Within r²SCAN, CaMnIrSi2 in I-4m2 (remark: metallic, and in good metals electrons carry most of the heat) is found to have a K/μ of 1.53, a longitudinal wave speed cL of 5.80 km/s, a transverse speed of sound of 3.43 km/s, an average acoustic velocity of 3.80 km/s, a ΘD of 444 K and a κph,min of 1.1 W/(m K).